First-principles data

| crystal | space group | theory | remark | total spin moment [μB per formula unit] |
|---|---|---|---|---|
| inverse spinel CoFe2O4 | Imma | RPBE | - | 3.00 |
| RbTiTe2 | C2/c | r2SCAN+rVV10 | - | 0.00 |
| Nb5B8Cl2 | R-3m | r2SCAN meta-GGA | - | 0.00 |
| Li3VO4 | P63mc | r2SCAN meta-GGA | - | 0.00 |
| CuCo5Ge3 | P63/mcm | r2SCAN-L | - | 3.05 |
| FeCl2 | C2/m | GGA-PBEsol | not the ground state | 0.00 |
| LiNi2AlO6 | C2/m | r2SCAN+rVV10 | - | 0.00 |
| Li7NbTe2 | P4/nmm | r2SCAN meta-GGA | - | 0.00 |